Calculated properties

## CoZr3Se6 (R-3)
DFT-r2SCAN results
maximum integrated spin magnetization within an atomic sphere: 1.88 μ_B

## RbNa2NiO2 (I4/mmm)
DFT-r2SCAN results
maximum integrated spin magnetization within an atomic sphere: 0.81 μ_B

## CdZnPdF6 (P-31c)
DFT-r2SCAN results
maximum integrated spin magnetization within an atomic sphere: 1.43 μ_B

## Na2Co(PO4)F (P63/m)
r²SCAN+U results
maximum integrated spin magnetization within an atomic sphere: 2.61 μ_B
splitting between spin-up and spin-down bands averaged over the top 1 eV of filled states: 0.009 eV
avg. spin splitting (CBM to CBM + 1 eV): 0.001 eV
energy change from the most favourable altermagnetic order to the most favourable competing order: 0.6 meV per magnetic atom

## V2O3F3 (Cm)
r²SCAN+U+rVV10 results
maximum integrated spin magnetization within an atomic sphere: 0.72 μ_B

## Mn2RuIr6 (P-1)
DFT-r2SCAN results
maximum integrated spin magnetization within an atomic sphere: 3.42 μ_B

## U2Rh3Si5 (Ibam)
DFT-r2SCAN results
maximum integrated spin magnetization within an atomic sphere: 2.27 μ_B
energy change from the most favourable altermagnetic order to the most favourable competing order: -19 meV per magnetic atom

## AgCd3Cl8 (C2/m)
r²SCAN+rVV10 results
maximum integrated spin magnetization within an atomic sphere: 0.37 μ_B

## MgNbCo2 (Fm-3m)
DFT-r2SCAN results
maximum integrated spin magnetization within an atomic sphere: 1.40 μ_B